Calculated properties

ZnSnSbP (space group I212121) (at 600 K) was studied in r²SCAN+rVV10, where its cubic-to-harmonic force ratio in percent at classical thermal displacements equals 26, its four-phonon scattering as a percentage of all scattering of heat-carrying phonons equals 24 and its percentage of κ_lat carried by phonon coherences equals 2.
Within r²SCAN+rVV10, rhombohedral GeP (space group R3m) (temperature: 600 K) is found to have a cubic-to-harmonic force ratio in percent at classical thermal displacements of 21, a four-phonon scattering as a percentage of all scattering of heat-carrying phonons of 20 and a percentage of κ_lat carried by phonon coherences of 0.00.
orthorhombic FrLaF4 (space group Pnma) (temperature: 300 K) was studied in r2SCAN, where its cubic-to-harmonic force ratio in percent at classical thermal displacements equals 20, its four-phonon scattering as a percentage of all scattering of heat-carrying phonons equals 8 and its percentage of κ_lat carried by phonon coherences equals 16.
Within r2SCAN, orthorhombic Nb2B3 (space group Cmcm) (temperature: 600 K) is found to have a cubic-to-harmonic force ratio in percent at classical thermal displacements of 17, a four-phonon scattering as a percentage of all scattering of heat-carrying phonons of 5 and a percentage of κ_lat carried by phonon coherences of 2.
monoclinic Mn2Ge3O8 (space group C2/m) (temperature: 300 K) was studied in r²SCAN+U, where its cubic-to-harmonic force ratio in percent at classical thermal displacements equals 13, its four-phonon scattering as a percentage of all scattering of heat-carrying phonons equals 4 and its percentage of κ_lat carried by phonon coherences equals 4.
Within r²SCAN+rVV10, tetragonal VTe (space group P4/nmm) (temperature: 300 K) is found to have a cubic-to-harmonic force ratio in percent at classical thermal displacements of 16, a four-phonon scattering as a percentage of all scattering of heat-carrying phonons of 8 and a percentage of κ_lat carried by phonon coherences of 0.00.
rhombohedral KPrO2 (space group R-3m) (temperature: 300 K) was studied in r2SCAN, where its cubic-to-harmonic force ratio in percent at classical thermal displacements equals 20, its four-phonon scattering as a percentage of all scattering of heat-carrying phonons equals 10 and its percentage of κ_lat carried by phonon coherences equals 3.
Within r2SCAN, AlB2-type VB2 (space group P6/mmm) (temperature: 300 K) is found to have a cubic-to-harmonic force ratio in percent at classical thermal displacements of 13, a four-phonon scattering as a percentage of all scattering of heat-carrying phonons of 2 and a percentage of κ_lat carried by phonon coherences of 0.00.
D8m W5Si3 (temperature: 600 K) was studied in r2SCAN, where its cubic-to-harmonic force ratio in percent at classical thermal displacements equals 16, its four-phonon scattering as a percentage of all scattering of heat-carrying phonons equals 9 and its percentage of κ_lat carried by phonon coherences equals 6.
tetragonal MnSn2 (space group I4/mcm) (temperature: 300 K) was studied in r2SCAN, where its cubic-to-harmonic force ratio in percent at classical thermal displacements equals 23, its four-phonon scattering as a percentage of all scattering of heat-carrying phonons equals 12 and its percentage of κ_lat carried by phonon coherences equals 5.
Within r2SCAN, orthorhombic Sr2Si (temperature: 300 K) is found to have a cubic-to-harmonic force ratio in percent at classical thermal displacements of 18, a four-phonon scattering as a percentage of all scattering of heat-carrying phonons of 10 and a percentage of κ_lat carried by phonon coherences of 9.
Within r2SCAN, trigonal InAl2F9 (space group P321) (temperature: 300 K) is found to have a cubic-to-harmonic force ratio in percent at classical thermal displacements of 17, a four-phonon scattering as a percentage of all scattering of heat-carrying phonons of 10 and a percentage of κ_lat carried by phonon coherences of 12.